| Compound | Symmetry | System | Method | Remark | Result |
|---|---|---|---|---|---|
| trigonal HfZrN | P3m1 | - | r²SCAN | - | shear modulus G 82.9 GPa; elastic modulus (E) 213 GPa; lateral contraction ratio ν 0.28; ρ 9.85 g/cm^3; bulk modulus under hydrostatic loading 163 GPa; A_U 2.5 |
| hexagonal K₅AuP₂ | P6₃/mmc | P vacancy defect, growth conditions giving the lowest defect formation energy | r2SCAN+rVV10 with HSE06 band edges | - | midgap formation energy 0.88 eV |
| cubic B₄As₃N | P4̄3m | - | r²SCAN | - | atomic volume 11.5 Å³ per atom |
| rhombohedral Sc₄PdZn₂Ga | R3̄m | - | r²SCAN | - | Bader partial charge averaged over Sc sites 1.48 e; Bader partial charge averaged over Pd sites -1.99 e; Bader partial charge averaged over Zn sites -1.16 e; Bader partial charge averaged over Ga sites -1.63 e |
| monoclinic La₃Co₄Sn₄ | C2/m | - | r²SCAN | - | number of 5d electrons per lanthanum atom in filled states 2.2; centre of gravity of the occupied La 5d states with respect to the Fermi energy -2.01 eV; number of 4f electrons per lanthanum atom in filled states 0.2; centre of gravity of the occupied La 4f states with respect to the Fermi energy -1.38 eV; number of 3d electrons per cobalt atom in filled states 7.8; centre of gravity of the occupied Co 3d states with respect to the Fermi energy -2.20 eV |
| Ti3CrGa2C2 | P3m1 | - | r²SCAN | - | unscreened plasma frequency 2.36 eV; root-mean-square Fermi velocity 2.90 ×10⁵ m/s; figure of merit ρ_0λ 28.7 ×10⁻¹⁶ Ω m²; lowest plasma frequency ω_p 1.11 eV; largest intraband plasma frequency 2.78 eV; ρ × λ (best axis) 21.1 ×10⁻¹⁶ Ω m² |
| trigonal BaHfAs₂O₈ | P3̄m1 | at the lattice parameters of BaHfV₂O₈ | GGA-PBEsol | - | bulk modulus B 64 GPa |
| WTaSe4 | Cmm2 | - | LDA | doubtful: it includes the strain energy of another functional's geometry | formation energy from the elements -0.70 eV per atom |